ZnPt3Ca2Si4 (space group P-4m2)
functional: PBEsol + SOC
electron phonon coupling lambda: 0.53
three lowest branches share of lambda: 32 %
superconducting temperature: 1.2 K
superconducting temperature anisotropic: 1.2 K
superconducting temperature by McMillan's formula: 1.5 K
superconducting temperature by Allen and Dynes formula: 1.5 K

InPtLi2 (space group F-43m)
functional: PBEsol + SOC
electron phonon coupling lambda: 0.39
three lowest branches share of lambda: 62 %
superconducting temperature: 0.13 K
superconducting temperature anisotropic: 0.15 K
superconducting temperature by McMillan's formula: 0.18 K
superconducting temperature by Allen and Dynes formula: 0.18 K